{"compound": "ScGa3Al2N6", "space_group": "P3m1", "method": "PET-OMat-S (machine-learned potential)", "unit cell volume (Z = 1) [Å³]": 142.2}
{"compound": "Ag2ZnTiSe4", "space_group": "I-42m", "method": "r²SCAN", "unit cell volume [Å³]": 401.0, "number of formula units Z": 2, "volume per atom [Å³]": 25.06}
{"compound": "In2Al2GaAs4Sb", "space_group": "Cm", "method": "PBE", "unit cell volume [Å³]": 547.2, "number of formula units Z": 2, "volume per atom [Å³]": 27.36}
{"compound": "Ta11Mn", "space_group": "Cmmm", "method": "MACE-MPA-0 (machine-learned potential)", "unit cell volume (24 atoms) [Å³]": 422.2}
{"compound": "Ba2Ac2GeSe2S", "space_group": "Pmma", "method": "r²SCAN", "unit cell volume [Å³]": 546.7, "number of formula units Z": 2, "volume per atom [Å³]": 34.17}
{"compound": "MgCdTeS", "space_group": "Cm", "method": "PBE", "unit cell volume [Å³]": 708.5, "number of formula units Z": 6}
{"compound": "Cr4CoAs4", "space_group": "I4/m", "method": "PBEsol", "unit cell volume [Å³]": 247.0, "number of atoms in the cell": 18}
{"compound": "half-Heusler MgPtSb", "method": "PET-OMAD-S (machine-learned potential)", "unit cell volume (Z = 4) [Å³]": 247.1}